DFT results

r2SCAN meta-GGA gives hexagonal Ga2Pt3La (space group P6/mmm) an average Bader charge of La of 1.70 e, an average Bader charge of Pt of -0.95 e and an average Bader charge of Ga of 0.57 e.
r²SCAN+rVV10 predicts that tetragonal AlLa5S4 (space group I4/m) has an average Bader charge of La of 1.51 e, an average Bader charge of Al of -1.47 e and an average Bader charge of S of -1.51 e.
r2SCAN meta-GGA predicts that Li4CdSn2S7 (space group Cc) has an average Bader charge of Li of 0.89 e, an average Bader charge of Cd of 0.95 e, an average Bader charge of Sn of 1.62 e and an average Bader charge of S of -1.11 e.
r²SCAN+rVV10 predicts that monoclinic Sn2PbBaTe4 (space group P2/m) has an average Bader charge of Ba of 1.35 e, an average Bader charge of Pb of 0.73 e, an average Bader charge of Sn of 0.75 e and an average Bader charge of Te of -0.90 e.